formula  space group  system  method  result
Rb2Pa2USe6  C2/m  -  r2SCAN+rVV10  ΔE_hull 36 meV/atom; atomisation energy per atom 5.01 eV/atom; DOS at EF 0.23 per eV per atom; γ_bare 6.1 mJ/(mol K²); ρ 5.97 g cm⁻³; DFT+SOC formation energy -1.577 eV/atom
trigonal BaYNi₂P₂  P3̄m1  -  r²SCAN  ΔE_hull 63 meV/atom; atomisation energy per atom 4.82 eV/atom; DOS at EF 0.32 per eV per atom; γ_bare 4.50 mJ/(mol K²); ρ 5.82 g cm⁻³
tetragonal Pt₄Ni₃Sn  I4/mmm  (100) face, slab thickness = 3.9 Å  PBEsol+DMFT  γ 92.80 mJ/(mol K²)
Ni2PdSe2  I4/mmm  -  r²SCAN  ΔE_hull 19 meV/atom; atomisation energy per atom 3.98 eV/atom; DOS at EF 0.57 per eV per atom; γ_bare 6.75 mJ/(mol K²); ρ 8.10 g cm⁻³
monoclinic Mn₂ScSe₃  C2/m  -  r²SCAN  ΔE_hull 78 meV/atom; atomisation energy per atom 4.23 eV/atom; DOS at EF 0.18 per eV per atom; γ_bare 2.58 mJ/(mol K²); ρ 5.38 g cm⁻³
tetragonal Ti₂CoZn  P4/mmm  (110) face, slab thickness = 4.2 Å  PBEsol+DMFT  γ 17.184 mJ/(mol K²)
hexagonal Ni₂TaSi  P6₃/mmc  -  PET-MAD, harmonic, on a structure that the potential relaxed and DFT didn't  MLIP ratio of the top to the bottom of the first phonon gap (1 if gapless) 1.43; zero-point energy from a machine-learned potential 39.4 meV/atom; MLIP vibrational entropy S_vib at 298 K 112.4 J/(mol K)
chalcopyrite CuBSe₂  I4̄2d  -  GGA-PBEsol  directionally averaged linear coefficient of thermal expansion (CTE) at room temperature 7.921 10⁻⁶/K; Grüneisen coefficient at a temperature of 300 K 1.133; Cp(300 K) 85.44 J/(mol K); S(298.15 K) 108.08 J/(mol K)